Simulation summary

CsTh2Al4Si6 [P-3m1] by r²SCAN -> net spin moment 0.00 μB/atom
ordered Sr0.5Ca0.5SnO3 [Pmn21, No. 31] by r²SCAN -> averaged LO-phonon energy ELO 62 meV